Calculations on Al on Ca's site in CaAl4S7 (Pmn21) (in the growth that favours it most) with r²SCAN with HSE06 band edges yield a formation energy in the +1 charge state with the Fermi level at the valence band maximum of -1.32 eV, a formation energy in the 0 charge state with the Fermi level at the valence band maximum of 0.83 eV and a formation energy in the -1 charge state with the Fermi level at the valence band maximum of 4.00 eV.

Calculations on SrPbCr₂O₈ (P3̄m1) with r²SCAN with spin–orbit coupling yield a spin splitting of the valence band of 0.00 meV, a valence-band spin-splitting constant of 0.00 eV Å, a spin-orbit-induced spin splitting in the conduction band of 0.00 meV and a CB spin-splitting coefficient α of 0.00 eV Å.